According to rigid-ion Morse (force field), BaSr3O4 (Pm-3m) has an energy of mixing ΔE_mix (reference states: SrO and BaO, both in space group Fm-3m) of 31.22 meV per atom.